Calculated properties

r2SCAN meta-GGA gives Zr5Ag intermetallic (space group P4/mmm) a reflectivity at 450 nm of 54 %, a reflectivity at 550 nm of 59 %, a reflectivity at 633 nm of 63 % and a reflectivity at 650 nm of 64 %.